Simulation summary

| Formula | Space group | Theory | Remark | Mean Pd-site bond distance (CN = 12) [Å] |
|---|---|---|---|---|
| MnFe2PtPd2 | P2/m | DFT-PBEsol | not the ground state | 2.672 |